Calculated properties

Compound & Symmetry & Method & Remark & Magnetic moment [μB per formula unit] \\
\hline
tetragonal NbFe$_2$Au$_7$ & P4/nmm, no. 129 & r²SCAN & the magnetic order is undecided & 5.0 \\
trigonal Ti$_5$Sn$_2$B$_8$ & P$\bar{3}$m1, no. 164 & r2SCAN+rVV10 & - & 0.00 \\
rhombohedral Ta$_{11}$Au$_2$C$_9$ & R$\bar{3}$m, no. 166 & r²SCAN & - & 0.00 \\
rhombohedral Bi$_2$CdTiO$_6$ & R3, no. 146 & HSE06 & - & 0.00 \\
triclinic RuSi$_4$P$_4$ & P1, no. 1 & r²SCAN & - & 0.00 \\
cubic Li$_3$Pt & Fm$\bar{3}$m, no. 225 & r²SCAN & - & 0.00 \\
rhombohedral SnP$_2$Se$_6$ & R3, no. 146 & rev-vdW-DF2 & - & 0.00 \\
tetragonal Sr$_2$MnMoO$_6$ & I4/m, no. 87 & MS0 & doubtful; other calculations of this phase find no net moment & 1.0 \\
monoclinic Li$_4$NiRhO$_6$ & C2, no. 5 & r2SCAN+U & - & 1.00 \\
cubic La$_4$InS$_3$ & Pm$\bar{3}$m, no. 221 & r²SCAN & - & 0.00 \\
orthorhombic SrLaNiO$_4$ & Cmcm, no. 63 & r²SCAN & other calculations of this phase find no net moment & 1.00 \\
Pt2Co5Ni3 & P3m1 & BEEF-vdW & another spin order may be lower & 11.38 \\